Computed values

compound & space group & system & expt. & functional & remark & result \\
\hline
La2Pt4AuSn3 & P-4m2 & - & - & DFT-r2SCAN & - & ε$_1$ at 633 nm -0.44; imaginary part of the relative permittivity at 633 nm 15 \\
ZrO$_2$ (zirconium dioxide) & #137 & strained +0.75% in shear between [100] and [001] & - & rSCAN & doubtful & directionally averaged hole effective mass (harmonic mean) 1.535 m₀ \\
CH7F5N6O2S & P-1 & - & - & r2SCAN+rVV10 & - & electron effective mass at 16° from [1$\bar{1}$1] 12 m₀; electron effective mass at 13° from [1$\bar{1}$$\bar{1}$] 13 m₀; electron effective mass at 20° from [111] 17 m₀ \\
CaTi$_2$N$_3$ & #164 & - & - & DFT-r2SCAN & - & net magnetization 0.00 μ_B/atom \\
YAgF$_4$ & #123 & - & - & DFT-r2SCAN & without LO-TO splitting & highest Γ-point phonon frequency 420 1/cm \\
BiSc$_4$Se$_3$ & #47 & neutral Se-site vacancy (V$_\text{Se}$), at the Se-rich extreme & - & DFT-r2SCAN & - & formation energy E$_f$ 4.03 eV \\
Zn$_2$SiO$_4$ (zinc silicate) & #31 & - & Zn2SiO4 (R-3): formation enthalpy -1636.7 kJ/mol, or -2.4233 eV/atom (298 K) & DFT-r2SCAN & - & formation enthalpy -2.24 eV per atom \\
Ta2NiPd6 & P42/mnm & - & - & DFT-r2SCAN & - & electronic density of states N(E$_F$) with SO coupling 0.49 per eV per atom \\
FrAcPo$_2$ & #225 & - & - & DFT-HSE06 & - & theoretical energy gap 1.24 eV \\
Be$_2$Si$_2$PAs$_3$ & #5 & - & - & r2SCAN+D4 & - & theoretical minimum vertical band gap 1.311 eV \\
Ni$_3$IrZn & #14 & - & - & DFT-r2SCAN & - & worst-axis ρ$_{0λ}$ 17.1 ×10⁻¹⁶ Ω m²; transport spin polarisation 30 % \\
Gd$_4$Zr$_3$O$_{12}$ & #2 & T/K = 300 & - & DFT-r2SCAN & - & a-axis lattice thermal conductivity of a single 100 nm grain 3.5 W m⁻¹ K⁻¹; grain-interior phonon thermal conductivity parallel to b at 100 nm grain size 4.1 W m⁻¹ K⁻¹; lattice thermal conductivity κ$_L$ of an individual 100 nm crystallite along the c axis 3.3 W m⁻¹ K⁻¹ \\
Cs$_4$Mg$_3$H$_{10}$ & #64 & interstitial Mg (Mg$_\text{i}$), chemical potentials set by the host's decomposition products & - & r2SCAN with HSE06 band edges & further charges may be stable & defect formation energy ΔH$_D$,q (q = +2, E$_F$ = E$_V$) -2.81 eV; defect formation energy ΔH$_D$,q (q = +1, E$_F$ = E$_V$) -0.20 eV; defect formation energy ΔH$_D$,q (q = 0, E$_F$ = E$_V$) 2.85 eV \\
SrAu(SeO3)2 & C2/c & - & - & r2SCAN shifted to the HSE06 gap & - & theoretical onset energy in excess of the band gap E$_g$ 0.04 eV; direct-transition absorption onset at α = 10 × 10⁴ cm⁻¹ 2.37 eV; α$_{dir}$(589 nm) 0.00 per μm; ideal solar conversion efficiency of a 0.5 micron thick PV cell without phonon-assisted absorption 3.7 % \\
Ti3O3N2 & Cm & - & - & r2SCAN with spin–orbit coupling & - & valence-band spin-splitting energy 0.00 meV; spin splitting Δ$_{CB}$ 0.00 meV \\
CaLa$_2$PtO$_6$ & #14 & - & - & DFT-r2SCAN & - & bulk modulus 151 GPa \\